Simulation summary

Compound; Space group; Theory; Result
Nb₃V₄; R3̄m; PBEsol; unit cell volume (hexagonal axes, 21 atoms) 313.9 Å³
Ti₄C₂O; C2/m; PBEsol; "unit cell volume (Z = 2) 155.0 Å³; volume per atom 11.07 Å³"
MgAl2Te4; R-3m; PET-OMat-S+D3(BJ) (machine-learned potential); unit cell volume (hexagonal axes, Z = 3) 638.1 Å³
NbAu4Zn3; P4/mmm; r2SCAN; unit cell volume (Z = 1) 128.7 Å³
27H-silicon carbide; -; PBEsol; unit cell volume (54 atoms) 558.1 Å³
CaRh3Ge2; P6/mmm; HISS; unit cell volume (Z = 1) 101.0 Å³
CaMgSe2; R-3m; r2SCAN; "unit cell volume (hexagonal axes) 278.5 Å³; number of formula units Z 3"
Cu₂SiO₆Se; P1̄; r2SCAN+rVV10; unit cell volume (40 atoms) 516.8 Å³
TaV2C; P63/mmc; PBEsol; unit cell volume (8 atoms) 99.96 Å³
HgMn₃Cs₄F₁₂; R3̄m; PBE+U; "unit cell volume (hexagonal axes) 1161 Å³; number of atoms in the cell 60"
α-cristobalite gallium phosphate; -; LDA; "unit cell volume 318.3 Å³; number of atoms in the cell 24; volume per atom 13.26 Å³"
Ni₂PtCo₃; P2/m; EAM (force field); "unit cell volume 68.99 Å³; number of formula units Z 1"
NiTa₄As; P4/mcc; PBE; "unit cell volume (Z = 2) 196.8 Å³; volume per atom 16.40 Å³"
Cu₂Pt₂Co; R3m; MACE-MPA-0 (machine-learned potential); unit cell volume (hexagonal axes, Z = 3) 203.3 Å³
Ga₇P₃Bi₂Sb₂; R3m; PET-OMAD-S (machine-learned potential); unit cell volume (hexagonal axes, 42 atoms) 1069 Å³
Sc₃C₂Cl; P3̄m1; r2SCAN+rVV10; unit cell volume (Z = 1) 89.28 Å³
Au3La; P4/mmm; PBEsol; unit cell volume (4 atoms) 86.00 Å³
Pb₃Ag₄CsCl₁₂; R32; r2SCAN+rVV10; unit cell volume (hexagonal axes, 60 atoms) 1914 Å³
V₄CP₂; P6̄2m; r2SCAN; unit cell volume (21 atoms) 245.7 Å³
lithium thiophosphate; Pmc2₁; r2SCAN; "unit cell volume 627.2 Å³; number of formula units Z 4; volume per atom 19.60 Å³"
SnCrSrAs₂; Cmcm; r2SCAN; unit cell volume (20 atoms) 507.6 Å³
NaTa₂Si₂O₁₂P; Cc; r2SCAN; "unit cell volume 990.0 Å³; number of atoms in the cell 72; volume per atom 13.75 Å³"
Ge₂N₂O; Cmc2₁; SevenNet-l3i5 (machine-learned potential); "unit cell volume 284.0 Å³; number of atoms in the cell 20"
Ni₂AgMo; Pmm2; revTPSS; unit cell volume (4 atoms) 52.27 Å³
CsKTe3; Cmc21; HSE06; unit cell volume (Z = 4) 878.0 Å³
Sr-åkermanite (strontium magnesium disilicate); P4̄2₁m; PBE; unit cell volume (Z = 2) 341.8 Å³
CuInS2; R3m; PBEsol; "unit cell volume (hexagonal axes) 249.1 Å³; number of formula units Z 3"
TlGaSeTe; Fmmm; PBE; unit cell volume (32 atoms) 963.6 Å³
simple cubic bismuth; -; PET-OMAD-S (machine-learned potential); "unit cell volume (1 atom) 33.33 Å³; volume per atom 33.33 Å³"
Ir₂CoFe₃; P3̄m1; r2SCAN; "unit cell volume 78.06 Å³; number of formula units Z 1"
FeMg₃O₄; C2/m; r2SCAN+U; unit cell volume (32 atoms) 305.9 Å³
Sn₄In₃AlSr₄; P3m1; PET-MAD-S 1.6 (machine-learned potential); "unit cell volume 371.1 Å³; number of atoms in the cell 12; volume per atom 30.92 Å³"